Simulation summary

Task: estimate the DFT (PBEsol) result for BiSrRaSbO₆ in No. 216.
Answer: formation energy per atom -2.08 eV atom⁻¹

Q: What does DFT-LDA give for ScTa5 in P-62m (at 1 GPa) (remark: doubtful: it includes the strain energy of another functional's geometry)?
A: The enthalpy relative to the Cm phase is 72.18 meV per atom.

Q: What does DFT (r2SCAN) give for intermetallic IrGa₂ in No. 225?
A: The formation energy per atom is -0.44 eV atom⁻¹.

Task: estimate the DFT (PBEsol) result for Cs2KOI in P4/mmm.
Answer: B0 18 GPa

Q: What does r2SCAN+rVV10 give for amorphous Al39Sn32Zn29 oxide (remark: a learned potential made the glass)?
A: The density ρ is 5.06 g/cm^3.

Task: estimate the PET-MAD-S 1.6 (machine-learned potential) result for Ge₆S₅Se in No. 12.
Answer: softest optical mode frequency at q = 0 (negative if unstable) -140.0 cm-1

Q: What does DFT (r2SCAN) give for the nickel telluride Ni₂Te₃ in No. 167?
A: The hyperbolic bandwidth is 0.00 eV and the mean interband ε″ (800–2500 nm) is 39.

Q: What does DFT (r2SCAN) give for the magnesium zinc beryllium sulfide MgZnBe₂S₄ in No. 82 (temperature: 300, grain: 20)?
A: The lattice contribution to the thermal conductivity at 300 K, maximized over direction (Boltzmann equation, r2SCAN functional) is 17.32 W/(m·K), the isotropic average of the lattice thermal conductivity tensor at 300 K without isotopic disorder (phonon Boltzmann equation, r2SCAN meta-GGA) is 17.46 W/(m·K), the r2SCAN BTE 4ph share of heat-carrying phonon scattering at T = 300 K is 5.3 %, the mean free path above which phonons carry half of the heat at 300 K (Boltzmann transport, r²SCAN) is 173.1 nm, the lattice thermal conductivity along the a axis at 300 K from the Boltzmann transport equation with r2SCAN is 17.32 W/(m·K) and the b-axis lattice thermal conductivity at 300 K from the Boltzmann transport equation with r2SCAN is 17.32 W/(m·K).

Q: What does PET-OMat-S (machine-learned potential) give for SrSn2Te3 in P-3m1?
A: The softest optical mode frequency at q = 0 (negative if unstable) is 33.46 cm-1.

Task: estimate the r2SCAN+rVV10 result for Cu₂GeTe₂Se in No. 36.
Answer: computed band gap including spin-orbit coupling 0.00 eV

Task: estimate the HSE06+SOC result for CB electrons in cubic AlLaO₃.
Answer: Seebeck coefficient at 900 K and a carrier concentration of 1e+18 cm⁻³ -598 uV/K, Seebeck coefficient at 900 K and a carrier concentration of 1e+19 cm⁻³ -401 uV/K, Seebeck coefficient at 900 K and a carrier concentration of 1e+20 cm⁻³ -211 uV/K and Seebeck coefficient at 900 K and a carrier concentration of 1e+21 cm⁻³ -69 uV/K

Q: What does r2SCAN+U shifted to the HSE06 gap give for the magnesium zinc cobalt oxide Mg₆ZnCoO₈ in No. 123?
A: The refractive index extrapolated to infinite wavelength is 1.79, the high-frequency dielectric constant is 3.21, the 589 nm refractive index is 1.82, the Δn(λ → ∞) is 0.017, the birefringence at 589 nm is 0.021 and the Abbe value is 48.

Task: estimate the rVV10 result for AlNb₂C MAX phase in No. 194.
Answer: elastic stiffness c33 291 GPa, elastic stiffness c44 138 GPa and elastic stiffness c66 104 GPa

Q: What does DFT (r2SCAN) give for intermetallic Sc₄Co₃Zn in No. 123?
A: The CIELAB lightness L* is 72, the CIELAB a* is 0.00, the b* value is -3 and the C*ab is 3.

Task: estimate the MACE-MPA-0 (machine-learned potential) result for B2 FeCo in No. 221 (+2.4% biaxial strain parallel to (110)).
Answer: softest optical mode frequency at q = 0 (negative if unstable) 200.0 cm-1

Task: estimate the DFT (r2SCAN) result for intermetallic Sr₅Ag₂Au in No. 140.
Answer: number of interstitial electrons per formula unit 0.22

Q: What does r2SCAN+rVV10 give for In₂BaSe₂S₂ in No. 66?
A: The C44 is 16.5 GPa, the C55 is 15.3 GPa and the C66 is 18.5 GPa.

Task: estimate the DFT (r2SCAN) result for the (101̄1) face of strontium gallium nitride Sr₆GaN₅ in No. 193 (Sr-terminated, with N, Sr and SrN beneath, from the bulk band edges).
Answer: valence band maximum below the vacuum level 2.44 eV

Task: estimate the r2SCAN+rVV10 result for La6AuTe2 in P-62m.
Answer: ρλ product along the least favorable axis 46.9 ×10⁻¹⁶ Ω m² and current spin polarisation P 40 %

Task: estimate the hybrid DFT (HSE06) result for the sodium nickel iron fluoride Na₂NiFeF₇ in No. 74.
Answer: computed smallest direct band-gap energy Eg,dir 3.78 eV

Task: estimate the r2SCAN+U result for the (101̄0) face of calcite-type CoCO₃ (O-terminated, with CoCO beneath, from the bulk band edges).
Answer: surface electron affinity 3.60 eV

Task: estimate the mTASK result for GaBNSb in No. 35.
Answer: DOS within ~0.2 eV of EF 0.179 states/eV per atom and mean Fermi speed 7.267 10⁵ m/s

Task: estimate the DFT (r2SCAN) result for the calcium tantalum arsenide CaTaAs₂ in No. 166.
Answer: electric field gradient Vzz at Ca 0.11 ×10²¹ V/m², asymmetry parameter η of the Ca EFG tensor 0.00, modulus of the calcium nuclear quadrupole coupling e²Qq/h 0.108 MHz, max. NQR freq. (Ca) 0.023 MHz, electric field gradient Vzz at Ta -14.7 ×10²¹ V/m² and asymmetry parameter η of the Ta EFG tensor 0.00

Task: estimate the r2SCAN with hybrid band edges result for a-Al₀.₆Sc₀.₄O₁.₂₉N₀.₁₄ in contact with GaN (remark: a learned potential made the glass; this method failed a lab check: barrier for electrons).
Answer: CBM of Al₀.₆Sc₀.₄O₁.₂₉N₀.₁₄ relative to GaN 2.126 eV